Calculated properties

Q: What does r2SCAN give for the (001) facet of TiTaRe2 in P4/mmm?
A: The surface energy is 3.69 J/m2.

Q: What does PBEsol give for the (111) facet of Ti3O4F in Cmcm?
A: The surface energy is 0.59 J/m2.

Task: estimate the r2SCAN result for the (130) facet of W2N3 (ditungsten trinitride) in Cm.
Answer: surface energy 2.57 J/m2

Q: What does r2SCAN give for the (20-1) facet of Cu2Ga2SeS3 in C2?
A: The surface energy is 0.54 J/m2.

Q: What does SG4 give for the (100) facet of Rb4GaI5 in I4 (22.5 Å thick film) (remark: doubtful: it includes the strain energy of another functional's geometry)?
A: The surface energy is 0.08 J/m2.

Task: estimate the r2SCAN result for the (100) surface of Ta2N3F in P21.
Answer: surface energy 1.09 J/m2

Task: estimate the r2SCAN result for the (311) facet of SrMgCu4 in F-43m.
Answer: surface energy 0.85 J/m2

Task: estimate the WC result for the (110) facet of RhPd4Ni4 in I4/mmm (11.2 Å thick film) (remark: doubtful: it includes the strain energy of another functional's geometry).
Answer: surface energy 2.00 J/m2